Calculated properties

Compound & Symmetry & Case & Functional & Result \\
\hline
PtS$_2$ (platinum disulfide) & Fd-3m & - & r2SCAN & K$_0$ 60 GPa \\
Ca$_2$Zn$_2$P$_3$ & C2/m & - & r2SCAN & electron effective mass along [010] 0.24 m0; electron mass in a direction 8° away from the perpendicular to the b–c plane 0.71 m0; electron effective mass m$_e$* at 8° from c 2.4 m0 \\
Mg$_2$ZnSeS$_2$ & Cmc2$_1$ & - & GW (G0W0@r²SCAN) & calculated minimum direct band gap 4.56 eV; QP weight at the VBM 0.79; quasiparticle renormalization factor Z at the CBM 0.82; calculated band gap with SOC 4.50 eV; calculated min. direct gap (incl. SOC) 4.50 eV \\
Rb$_2$AlH$_5$ & P4/mmm & - & r2SCAN & calculated energy band gap 2.7 eV \\
CdIn2SiO6 & R3 & +1.5% uniaxial strain along [0001] & rMS-RPBEl & conduction-band effective mass 0.20 m0 \\
GdBiO$_4$ & P2$_1$/c & calculated at 600 K & r2SCAN & ω at 50% κ$_{ph}$ accumulation 50 cm-1; ω at 90% κ$_{ph}$ accumulation 211 cm-1 \\
Ba$_8$RhIn$_2$ & C2/m & - & r2SCAN & magnetic moment 0.0 μB/atom \\
CsRbKH$_3$ & P2$_1$/m & - & r²SCAN+rVV10 shifted to the HSE06 gap & long-wavelength refractive index 1.65; ε$_∞$ 2.71; refractive index n (λ = 589 nm) 1.70; birefringence in the long-wavelength limit 0.015; 589 nm birefringence 0.018; Abbe value 17 \\